Computed values

V₂O₃F₂ in No. 12, temperature: 300
functional: r2SCAN+U+rVV10
remark: without scattering by spins
phonon thermal conductivity κ_ph in the direction where it is highest, from the Boltzmann equation with r2SCAN+U at 300 K: 10.66 W/mK
average lattice thermal conductivity of the isotopically pure crystal at 300 K (BTE, r2SCAN+U): 5.48 W/mK
r2SCAN+U phonon thermal conductivity in the a direction at 300 K from Boltzmann transport theory: 4.36 W/mK
lattice thermal conductivity along the b axis at 300 K (BTE, r2SCAN+U): 10.66 W/mK
κ_ph ∥ c (300 K, BTE, r2SCAN with Hubbard U): 3.11 W/mK

tenorite (copper monoxide), temperature: 300
functional: r2SCAN+U
remark: without scattering by spins
phonon thermal conductivity κ_ph in the direction where it is highest, from the Boltzmann equation with r2SCAN+U at 300 K: 68.79 W/mK
average lattice thermal conductivity of the isotopically pure crystal at 300 K (BTE, r2SCAN+U): 49.74 W/mK
r2SCAN+U phonon thermal conductivity in the a direction at 300 K from Boltzmann transport theory: 68.06 W/mK
lattice thermal conductivity along the b axis at 300 K (BTE, r2SCAN+U): 45.70 W/mK
κ_ph ∥ c (300 K, BTE, r2SCAN with Hubbard U): 32.23 W/mK
lab value: thermal conductivity = 13.5 W/(m K) (298 K), thermal conductivity = 17.6 W/(m K) (300 K)

Ag₂Mg₂FeP₃O₁₂ in No. 15, temperature: 300
functional: r2SCAN+U
remark: without scattering by spins
phonon thermal conductivity κ_ph in the direction where it is highest, from the Boltzmann equation with r2SCAN+U at 300 K: 2.11 W/mK
average lattice thermal conductivity of the isotopically pure crystal at 300 K (BTE, r2SCAN+U): 1.75 W/mK
r2SCAN+U phonon thermal conductivity in the a direction at 300 K from Boltzmann transport theory: 1.90 W/mK
lattice thermal conductivity along the b axis at 300 K (BTE, r2SCAN+U): 1.22 W/mK
κ_ph ∥ c (300 K, BTE, r2SCAN with Hubbard U): 2.07 W/mK